Simulation summary

With an independent-particle absorption spectrum (r2SCAN, shifted to G0W0's gap), we obtain for ThNI (thorium nitride iodide) (P4/nmm, tetragonal) (gap: G0W0, wavelength: 589, thickness: 500) a calculated optical absorption edge minus bandgap of 0.84 eV, an optical constant n at 589 nm of 2.38 and a Δn at 589 nm of 0.105.